Simulation summary

## LiTi2N3 (Immm)
r2SCAN results
Ti 3d electron count per atom (filled states): 2.2
centre of gravity of the occupied Ti 3d states with respect to the top of the valence band: -3.65 eV
N 2p electron count per atom (filled states): 4.2
centre of gravity of the occupied N 2p states with respect to the top of the valence band: -3.24 eV

## Cs2CaRuH6 (P-3m1)
r2SCAN results
mean atomic volume: 20.7 Å3/atom

## K3P6N11 (P4132), S at the N position (S_N), site 12d at 0.12 0.2 0.45
HSE06 results
charge-state transition level (+/-) referenced to the VBM: 3.50 eV
charge-state transition level (+/-) under the CBM: 1.90 eV
charge-state transition level (-/3-) referenced to the VBM: 4.53 eV
charge-state transition level (-/3-) under the CBM: 0.86 eV

## Sr2V3O8 (C2/m)
r²SCAN+U results
avg. Bader vol. (Sr): 17.3 Å^3
avg. Bader vol. (V): 7.2 Å^3
avg. Bader vol. (O): 14.2 Å^3

## Na2LiSb (P63/mmc)
PET-MAD-S 1.6+D3(BJ) (machine-learned potential) results
lowest Γ-point phonon frequency excluding acoustic modes (imaginary reported as negative): 54.55 cm⁻¹

## C4H11NO2S (Pmn21)
HSE06 results
calculated min. direct gap: 7.96 eV
calculated band gap in the presence of spin-orbit coupling: 7.70 eV

## Sn5O6 (P21/c)
r²SCAN+rVV10 results
mean phonon frequency ⟨ω⟩ for Sn atoms: 153 cm⁻¹
mean phonon frequency ⟨ω⟩ for O atoms: 419 cm⁻¹

## TiV2Ga3 (Cmmm)
r2SCAN results
main component Vzz of the EFG tensor at Ti: 2.59 ×10²¹ V/m²
quadrupole asymmetry parameter for titanium: 0.10
magnitude of e²qQ/h at the Ti site: 15.5 MHz
highest-frequency Ti NQR line: 3.31 MHz
main component Vzz of the EFG tensor at V: 1.93 ×10²¹ V/m²
quadrupole asymmetry parameter for vanadium: 0.15

## PdSeO4 (C2/c), holes
r²SCAN+SOC results
remark: The undoped crystal's own electrons and holes change the coefficient by 10 μV/K or more up to 10¹⁸ per cm³ at 900 K, and the second set's often at heavier doping and lower temperature too. Those values hang on the gap, and on giving electrons and holes the same relaxation time. r2SCAN usually makes a gap too narrow. HSE06 gives these bands a gap of 3.26 eV; The holes are so heavy that they may hop rather than move in bands, which the calculation assumes
absolute Seebeck coefficient S(T = 900 K) at doping level N = 1e+18 cm⁻³: 811 μV/K
absolute Seebeck coefficient S(T = 900 K) at doping level N = 1e+19 cm⁻³: 640 μV/K
absolute Seebeck coefficient S(T = 900 K) at doping level N = 1e+20 cm⁻³: 442 μV/K
absolute Seebeck coefficient S(T = 900 K) at doping level N = 1e+21 cm⁻³: 242 μV/K

## Sc3Hf4TiN8 (R-3m)
r2SCAN results
mean atomic volume: 11.2 Å3/atom

## Hf3ZrN2 (C2/m), (100) surface
r2SCAN results
E_vac − EF: 4.64 eV

## AuGeS (Pmn21), at 600 K
r2SCAN results
cubic anharmonicity of the forces at classical thermal amplitudes as a percentage of the harmonic term: 30
four-phonon percentage of the total scattering rate of heat-carrying phonons: 16
percentage contribution of tunneling to thermal conductivity: 8